Simulation summary

Compound & Symmetry & Case & Functional & Remark & Result \\
\hline
Y2SiCrO8 & I-4 & - & MACE-MPA-0 (machine-learned potential) & - & GH 57.26 GPa; E_VRH 151.5 GPa; c11 225.8 GPa; c12 118.8 GPa; c13 98.99 GPa; c33 202.8 GPa \\
Ni5PdPt2 & R3m & - & MACE-MPA-0 (machine-learned potential) & - & GH 86.38 GPa; E_VRH 227.9 GPa; c11 351.9 GPa; c12 159.9 GPa; c13 134.0 GPa; c33 334.9 GPa \\
Ti2Se3 & P21/m & - & MACE-MPA-0 (machine-learned potential) & - & GH 33.05 GPa; E_VRH 82.03 GPa; ν (Hill average) 0.241; polycrystalline longitudinal elastic wave velocity vl 4.265 km/s; transverse acoustic velocity vT in polycrystalline form 2.492 km/s; elastic Debye temperature θD 299.4 K \\
BiAlBa2O6 & Fm-3m & - & PBEsol & - & GH 91.12 GPa; E_VRH 224.9 GPa; c11 237.9 GPa; c12 92.53 GPa; c44 106.0 GPa; ν (Hill average) 0.234 \\
Zn4Hg2S3Te3 & P3m1 & - & PET-OMAD-S (machine-learned potential) & - & GH 18.28 GPa; E_VRH 49.21 GPa; c11 77.68 GPa; c12 39.97 GPa; c13 35.79 GPa; c33 104.7 GPa \\
AuCu2Y3 & P4/mmm & - & PET-OMat-S (machine-learned potential) & - & GH 30.45 GPa; E_VRH 80.20 GPa; c11 105.5 GPa; c12 54.72 GPa; c13 57.14 GPa; c33 108.7 GPa \\
YCrCo6 & P4/mmm & - & LDA & doubtful & GH 103.2 GPa; E_VRH 266.8 GPa; c11 326.7 GPa; c12 159.4 GPa; c13 161.4 GPa; c33 316.5 GPa \\
Li2CsP & Pmmn & - & PBEsol & - & GH 12.83 GPa; E_VRH 32.20 GPa; ν (Hill average) 0.255; polycrystalline longitudinal elastic wave velocity vl 3.578 km/s; transverse acoustic velocity vT in polycrystalline form 2.051 km/s \\
ZnSrGe2O6 & R-3 & - & rigid-ion Morse (force field) & - & GH 47.80 GPa; E_VRH 123.2 GPa; c11 288.1 GPa; c12 98.60 GPa; c13 24.52 GPa; c33 116.3 GPa \\
C24H15BiF6O8S8 & P-1 & - & rVV10 & - & GH 8.58 GPa; E_VRH 23.11 GPa; ν (Hill average) 0.347 \\
Mg2AsCl & P4/mmm & - & PET-MAD-S 1.6 (machine-learned potential) & - & GH 37.41 GPa; E_VRH 92.19 GPa; c11 92.40 GPa; c12 30.72 GPa; c13 29.79 GPa; c33 167.1 GPa \\
Na2YLaO4 & P2/m & - & MACE-MPA-0 (machine-learned potential) & - & GH 43.50 GPa; E_VRH 107.9 GPa; ν (Hill average) 0.240; polycrystalline longitudinal elastic wave velocity vl 5.292 km/s; transverse acoustic velocity vT in polycrystalline form 3.093 km/s; elastic Debye temperature θD 410.3 K \\
Bi2NiCs2 & Cmcm & - & PET-OMat-S (machine-learned potential) & - & GH 4.33 GPa; E_VRH 11.58 GPa; ν (Hill average) 0.338; polycrystalline longitudinal elastic wave velocity vl 1.724 km/s; transverse acoustic velocity vT in polycrystalline form 0.853 km/s; elastic Debye temperature θD 82.35 K \\
CoTi6S2 & P-62m & - & MACE-MPA-0 (machine-learned potential) & - & GH 57.06 GPa; E_VRH 150.8 GPa; c11 207.7 GPa; c12 112.5 GPa; c13 106.3 GPa; c33 203.8 GPa \\
V2N & Pnnm & - & PET-OMat-S (machine-learned potential) & - & GH 136.9 GPa; E_VRH 346.6 GPa; ν (Hill average) 0.266; polycrystalline longitudinal elastic wave velocity vl 8.398 km/s; transverse acoustic velocity vT in polycrystalline form 4.740 km/s; elastic Debye temperature θD 716.2 K \\
Ti3C2N & Immm & - & GFN1-xTB (tight binding) & - & GH 132.5 GPa; E_VRH 339.8 GPa; ν (Hill average) 0.282; polycrystalline longitudinal elastic wave velocity vl 9.140 km/s; transverse acoustic velocity vT in polycrystalline form 5.035 km/s; elastic Debye temperature θD 785.6 K \\
Al5N2P2Sb & I-4m2 & - & PET-OMat-S (machine-learned potential) & - & GH 46.87 GPa; E_VRH 121.0 GPa; c11 146.9 GPa; c12 65.61 GPa; c13 75.98 GPa; c33 138.9 GPa \\
IrHf5 & C2/m & - & PET-MAD-S 1.6 (machine-learned potential) & - & GH 50.57 GPa; E_VRH 131.4 GPa; ν (Hill average) 0.299; polycrystalline longitudinal elastic wave velocity vl 3.463 km/s; transverse acoustic velocity vT in polycrystalline form 1.854 km/s; elastic Debye temperature θD 225.6 K \\
ScTiGeN & P-3m1 & - & PET-MAD-S 1.6 (machine-learned potential) & - & GH 101.7 GPa; E_VRH 244.9 GPa; c11 241.2 GPa; c12 71.25 GPa; c13 85.28 GPa; c33 279.7 GPa \\
Ni5Nb & F-43m & - & PET-OMat-S (machine-learned potential) & - & GH 98.03 GPa; E_VRH 253.6 GPa; c11 317.9 GPa; c12 148.3 GPa; c44 108.0 GPa; ν (Hill average) 0.294 \\
Al5NiNbTi & P2 & - & PET-OMat-S (machine-learned potential) & - & GH 63.07 GPa; E_VRH 160.9 GPa; ν (Hill average) 0.276; polycrystalline longitudinal elastic wave velocity vl 6.713 km/s; transverse acoustic velocity vT in polycrystalline form 3.734 km/s; elastic Debye temperature θD 498.2 K \\
SnPb7Se8 & Fm-3m & on the lattice of Pb7SnS8 & SOGGA & - & GH 36.22 GPa; E_VRH 95.11 GPa; c11 222.4 GPa; c12 15.95 GPa; c44 14.68 GPa; ν (Hill average) 0.313 \\
PdKCsSi2 & P3m1 & on the lattice of CsRbPdSi2 & PBEsol & - & GH 7.98 GPa; E_VRH 20.80 GPa; c11 16.29 GPa; c12 6.94 GPa; c13 2.42 GPa \\
Pd3Nb2 & Immm & - & MACE-MPA-0 (machine-learned potential) & - & GH 71.97 GPa; E_VRH 190.3 GPa; ν (Hill average) 0.322; polycrystalline longitudinal elastic wave velocity vl 5.135 km/s; transverse acoustic velocity vT in polycrystalline form 2.629 km/s; elastic Debye temperature θD 347.2 K \\